DFT results

* Ti5CuAl4 [P4/mmm]: r2SCAN meta-GGA unit cell volume 156.4 Å³, number of formula units Z 1
* Rb3SnBr6 [R-3]: r²SCAN+rVV10 unit cell volume (hexagonal axes) 2312 Å³, number of atoms in the cell 60, volume per atom 38.53 Å³
* Ag2ZnSiS2Se2 [C2]: DFT (PBEsol) unit cell volume 347.1 Å³, number of atoms in the cell 16
* Nb4Mn4Ni4Tl3Ga [P-43m]: TM (remark: not the ground state; doubtful) unit cell volume 236.1 Å³, number of atoms in the cell 16